| Formula | Symmetry | Case | Method | Mean isomer shift against InSb [mm/s] |
|---|---|---|---|---|
| In11Sb3O24 | P1 | 121Sb Mössbauer spectrum | DFT-r2SCAN | 7.75 |